First-principles data

formula & symmetry & functional & result \\
\hline
YCoSn & Pnma & MACE-MPA-0 (machine-learned potential) & conventional cell volume (Z = 4) 244.5 Å³; volume per atom 20.37 Å³ \\
Mg$_2$YCo$_2$ & I4/mmm & HSE & conventional cell volume (10 atoms) 202.5 Å³; volume per atom 20.25 Å³ \\
SrAl$_2$HfO$_6$ & R32 & MACE-MPA-0+D3(BJ) (machine-learned potential) & conventional cell volume (hexagonal axes) 308.3 Å³; number of formula units Z 3 \\
TaPt6Ga & P4/mmm & GGA-PBEsol & conventional cell volume 120.9 Å³; number of atoms in the cell 8 \\